r2SCAN+rVV10 predicts that Cs2KLuCl6 in Fm-3m has a net spin moment of 0.00 μB/atom. r²SCAN predicts that BePt₂Zr₃ in Fd3̄m, #227 (remark: the magnetic order is undecided) has a net spin moment of 0.00 μB/atom. r²SCAN gives ZrSc₃P₄ in C2/m, #12 a net spin moment of 0.00 μB/atom. r2SCAN+rVV10 predicts that CeCaLi₂F₈ in I4̄, #82 has a net spin moment of 0.00 μB/atom. r2SCAN+rVV10 gives hexagonal lithium strontium orthophosphate in P6₃, #173 a net spin moment of 0.00 μB/atom. r²SCAN gives Mn₃Sm₄Sb₂O₆ in I4/mmm, #139 (remark: 4f moments left out) a net spin moment of 0.00 μB/atom. r2SCAN+U predicts that MnNiTeO₆ in P312, #149 has a net spin moment of 0.56 μB/atom. PBEsol predicts that TiNiAs in Pnma has a net spin moment of 0.00 μB/atom. r2SCAN+U+rVV10 gives CaMn2O4 in P21/m a net spin moment of 0.00 μB/atom. PBEsol gives In₂Cd₂ScLa in P3m1, #156 a net spin moment of 0.00 μB/atom. r2SCAN+rVV10 gives AgBiBr4 in P2/c a net spin moment of 0.00 μB/atom. r²SCAN predicts that BaCu2Te2 in I4/mmm has a net spin moment of 0.00 μB/atom. PBE predicts that RbSiBO₄ in P6₃, #173 has a net spin moment of 0.00 μB/atom. r2SCAN+rVV10 predicts that Bi₂TeSe₂ in P3m1, #156 has a net spin moment of 0.00 μB/atom. r²SCAN gives K4MnOF4 in P21/m a net spin moment of 0.00 μB/atom. PBE predicts that barium aluminum sulfide (BaAl₂S₄) in I4̄, #82 has a net spin moment of 0.00 μB/atom. LDA gives Sn₃GaIr₂Eu₂ in Cm, #8 a net spin moment of 1.70 μB/atom. r2SCAN+rVV10 predicts that RuGaAl in I4mm has a net spin moment of 0.00 μB/atom. r2SCAN+rVV10 gives CrVO4-type indium orthophosphate a net spin moment of 0.00 μB/atom. r2SCAN+rVV10 predicts that AlNa₃As₂ in Ibam, #72 has a net spin moment of 0.00 μB/atom. PBE gives AlIr₅Hf₂B₂ in P4/mbm, #127 a net spin moment of 0.00 μB/atom. r2SCAN+rVV10 gives Rh₂SrBP in I4mm, #107 a net spin moment of 0.00 μB/atom. r²SCAN gives Cs3CrF5 in P4/mbm (remark: the magnetic order is undecided) a net spin moment of 0.44 μB/atom. r²SCAN gives PbAuSe in P213 a net spin moment of 0.00 μB/atom.